compound & space group & theory & result \\
\hline
triclinic CoCr$_3$(PO$_4$)$_6$ & P1 & r2SCAN+U & local magnetic moment on Co 2.98 μB \\
orthorhombic EuPtCd & Pnma & r²SCAN & local magnetic moment on Eu 6.76 μB; local magnetic moment on Pt -0.06 μB \\
orthorhombic Cs3WBr8 & Cmc21, orthorhombic & r2SCAN+U+rVV10 & local magnetic moment on W 1.34 μB \\
Fr2NbAtBr5 & I4mm & r2SCAN+rVV10 & local magnetic moment on Nb 0.70 μB \\
Y2V4Fe3C3 & C2/c & r²SCAN & local magnetic moment on Y -0.11 μB \\
orthorhombic CaBiCrO$_5$ & Pbca & r2SCAN+U & local magnetic moment on Cr 0.78 μB \\
rhombohedral Ni$_2$MnFe$_3$(PO$_4$)$_6$ & R3 & r2SCAN+U & local magnetic moment on Mn 2.58 μB \\
rhombohedral Rb$_3$PaPu$_3$Se$_8$ & R-3m & r2SCAN+rVV10 & local magnetic moment on Pa 0.92 μB; local magnetic moment on Pu 4.85 μB \\
cubic YZrFe$_4$ & F-43m & r²SCAN & local magnetic moment on Y -0.49 μB; local magnetic moment on Zr -0.98 μB; local magnetic moment on Fe 2.56 μB \\
monoclinic Tl$_3$Mn$_2$NpSe$_6$ & C2/m & r2SCAN+rVV10 & local magnetic moment on Mn 4.22 μB; local magnetic moment on Np 3.15 μB \\
monoclinic BaCu$_2$RhF$_8$ & C2/m & r2SCAN+U & local magnetic moment on Cu 0.41 μB \\
cubic CuMn$_4$S$_8$ & F-43m & r²SCAN & local magnetic moment on Cu -0.11 μB; local magnetic moment on Mn 3.27 μB \\
V3RuIr6 & P21/m & r²SCAN & local magnetic moment on Ru -0.07 μB \\
CoNi5Rh4 & C2/m & r²SCAN & local magnetic moment on Co 2.21 μB \\
tetragonal Y$_2$HfSi$_2$ & P4/mbm & r²SCAN & local magnetic moment on Y 0.11 μB; local magnetic moment on Hf 0.43 μB \\
tetragonal Na$_2$ThPuF$_8$ & I-4m2 & r²SCAN & local magnetic moment on Th 0.10 μB; local magnetic moment on Pu 5.09 μB \\